r2SCAN+rVV10 gives CuZrTaS5 (P21/m) a formation energy from the elements of -1.21 eV/atom.